Formula & Symmetry & Theory & Average volume per atom [Å³ per atom] \\
\hline
CuIn$_3$N$_2$S$_2$ & P$\bar{4}$m2, tetragonal & GGA-PBEsol & 17.9 \\